When CuZnSn [F$\bar{4}$3m] is calculated with r2SCAN, the mean Bader charge on copper atoms is -0.44 e, the mean Bader charge on zinc atoms is 0.26 e and the mean Bader charge on tin atoms is 0.19 e.
When La3RuSi3 [C2/m] is calculated with r2SCAN, the mean Bader charge on lanthanum atoms is 1.25 e, the mean Bader charge on ruthenium atoms is -1.11 e and the mean Bader charge on silicon atoms is -0.88 e.
We ran r2SCAN on Ca$_{5}$AuIn$_{4}$ [P4/mmm] and found that its mean Bader charge on calcium atoms is 1.32 e, its mean Bader charge on gold atoms is -1.57 e and its mean Bader charge on indium atoms is -1.26 e.
When RbTl$_{2}$TaI$_{8}$ [P2/m] is calculated with r²SCAN+rVV10, the mean Bader charge on rubidium atoms is 0.84 e, the mean Bader charge on thallium atoms is 0.57 e, the mean Bader charge on tantalum atoms is 1.88 e and the mean Bader charge on iodine atoms is -0.48 e.
When FeNi2Pd6 [P-3] is calculated with r2SCAN, the mean Bader charge on iron atoms is 0.72 e, the mean Bader charge on nickel atoms is 0.33 e and the mean Bader charge on palladium atoms is -0.23 e.
We ran r2SCAN on Nb$_{4}$MoIr$_{5}$ [P4/mmm] and found that its mean Bader charge on niobium atoms is 1.20 e, its mean Bader charge on molybdenum atoms is 0.91 e and its mean Bader charge on iridium atoms is -1.14 e.
When CaHfF$_{6}$ [Cmme] is calculated with r2SCAN, the mean Bader charge on calcium atoms is 1.74 e, the mean Bader charge on hafnium atoms is 2.93 e and the mean Bader charge on fluorine atoms is -0.78 e.
When Ac3CmZr4O14 [R-3m] is calculated with r2SCAN, the mean Bader charge on actinium atoms is 2.28 e, the mean net Bader charge per curium atom is 2.15 e, the mean Bader charge on zirconium atoms is 2.69 e and the mean Bader charge on oxygen atoms is -1.41 e.
When Mg7Au2Sn [I4/mmm] is calculated with r2SCAN, the mean Bader charge on magnesium atoms is 1.46 e, the mean Bader charge on gold atoms is -3.58 e and the mean Bader charge on tin atoms is -3.08 e.
When LiAgCuBr$_{4}$ [Imma] is calculated with r²SCAN+U+rVV10, the mean Bader charge on lithium atoms is 0.91 e, the mean Bader charge on silver atoms is 0.55 e, the mean Bader charge on copper atoms is 0.79 e and the mean Bader charge on bromine atoms is -0.56 e.
We ran r2SCAN on BaSi(BO$_{3}$)$_{2}$ [R$\bar{3}$] and found that its mean Bader charge on barium atoms is 1.67 e, its mean Bader charge on silicon atoms is 3.36 e, its mean Bader charge on boron atoms is 2.42 e and its mean Bader charge on oxygen atoms is -1.65 e.
When RaZn$_{2}$P$_{2}$ [I4/mmm] is calculated with r2SCAN, the mean Bader charge on radium atoms is 1.43 e, the mean Bader charge on zinc atoms is 0.62 e and the mean Bader charge on phosphorus atoms is -1.33 e.